First-principles data

r²SCAN run on Zr2Sc2CsN5 [R-3m] finished: share of the equilibrium shape on its main form of face = 76 %, elongation of the equilibrium shape = 1